Calculations on rhombohedral Na3Ce3InS8 in #166 with r2SCAN+rVV10 yield a magnetic moment per atom of 0.00 μB/atom.

Calculations on HfNb2P in Cmcm with r²SCAN yield an incompressibility of 180 GPa.

Calculations on an aluminum-on-zirconium substitution in trigonal Cs2ZrF6 (cesium hexafluorozirconate) in #164 with DD-RSH-CAM (remark: further charges may be stable) yield a (+1/0) level relative to the valence band maximum of 2.16 eV, a (+1/0) level's depth below the conduction band minimum of 11.14 eV, a (0/-1) level relative to the valence band maximum of 5.08 eV and a (0/-1) level's depth below the conduction band minimum of 8.22 eV.

Calculations on monoclinic Ag2ZnAl in #10 with r²SCAN yield an ε′(633 nm) of -18 and an imaginary permittivity ε″ at 633 nm of 21.

Calculations on trigonal La6Sb2AsBr6 in #162 with PET-MAD-S 1.6 (machine-learned potential) (remark: doubtful: it includes the strain energy of another functional's geometry) yield an enthalpy of formation of -2.03 eV/atom.

Calculations on cubic YRhTe in #216 with GGA-PBEsol yield an atomic volume of 22.3 Å³ per atom.

Calculations on cubic Ca2Ta2O7 (calcium pyrotantalate) in #227 (at 7.5 GPa) with r2SCANh yield a calculated minimum direct band gap of 3.586 eV.

With r2SCAN+rVV10, we obtain for triclinic Ga3OCl4 in #2 a magnetic moment per atom of 0.00 μB/atom.